{"compound": "Ag2CdSiSe4", "space_group": "I-42m", "method": "r2SCAN", "ΔH_f [eV per atom]": -0.43}
{"compound": "TaVGeC", "space_group": "P63mc", "method": "r2SCAN", "ΔH_f [eV per atom]": -0.52}
{"compound": "orthorhombic CsRbPdF4", "space_group": "Pmmm", "method": "WC", "ΔH_f [eV per atom]": -2.14}
{"compound": "tetragonal PtIn5", "space_group": "I4/mcm", "method": "r2SCAN", "ΔH_f [eV per atom]": -0.27}
{"compound": "monoclinic Sr2TmSbO6", "space_group": "P2_1/c", "method": "r2SCAN", "ΔH_f [eV per atom]": -2.99}
{"compound": "monoclinic NiRh", "space_group": "C2", "method": "r2SCAN", "ΔH_f [eV per atom]": 0.03}
{"compound": "orthorhombic RbPo", "space_group": "Pbam", "method": "r2SCAN+rVV10", "ΔH_f [eV per atom]": -0.90}
{"compound": "rhombohedral La5As4Bi", "space_group": "R-3m", "method": "PBEsol", "ΔH_f [eV per atom]": -1.44}
{"compound": "orthorhombic La2AlTe", "space_group": "Cmcm", "method": "r2SCAN+rVV10", "ΔH_f [eV per atom]": -1.12}
{"compound": "trigonal AgSnGaF6", "space_group": "P312", "method": "optB88-vdW", "remark": "doubtful: it includes the strain energy of another functional's geometry", "ΔH_f [eV per atom]": -2.26}
{"compound": "cubic PtZn3", "space_group": "Pm-3m", "method": "r2SCAN+rVV10", "ΔH_f [eV per atom]": -0.39}
{"compound": "triclinic C16H12N2NiO5", "space_group": "P-1", "method": "r2SCAN+rVV10", "ΔH_f [eV per atom]": -0.31}
{"compound": "hexagonal CaMg6La", "space_group": "P-6m2", "method": "r2SCAN+SOC", "remark": "doubtful: it includes the strain energy of another functional's geometry", "ΔH_f [eV per atom]": -0.06}
{"compound": "Mg2CdSeS2", "space_group": "Cmc21", "method": "r2SCAN", "ΔH_f [eV per atom]": -1.33}
{"compound": "Ba2ZnV2O8", "space_group": "P21/c", "method": "HSE06+D3", "ΔH_f [eV per atom]": -2.71}
{"compound": "NaLi6IrO6", "space_group": "C2/m", "method": "r2SCAN", "ΔH_f [eV per atom]": -1.73}